Compound & Space group & Method & Mean electron effective mass [electron masses] \\
\hline
Au1 Ge1 P1 & C2, no. 5 & r2SCAN & 0.26 \\
C2 Cd1 O6 Tl2 & R-3m, no. 166 & r2SCAN+rVV10 & 0.62 \\
CH$_9$Cl$_2$N$_5$ & P2$_1$/c, no. 14 & r2SCAN+rVV10 & 5.10 \\
Sc3NpS6 & P21/m & r2SCAN & 0.78 \\
B2 Ca1 Te4 & I4/m, no. 87 & r2SCAN & 0.48 \\
C$_{10}$H$_{18}$CuN$_6$S$_2$ & P-1, no. 2 & r2SCAN+rVV10 & 27.00 \\
N2 Sr1 Zr1 & R-3m, no. 166 & HSE06 & 0.29 \\
Cd1 Cl6 In1 K1 & P312, no. 149 & r2SCAN & 0.63 \\